formula & space group & method & T$_{vis}$ of a 10 nm film [%] & width of the photon-energy range with hyperbolic dispersion [eV] & ⟨ε$_{2}$^inter⟩ (800–2500 nm) \\
\hline
BaNb$_{4}$O$_{5}$F & P4/mmm & r²SCAN & 43 & 0.34 & 12 \\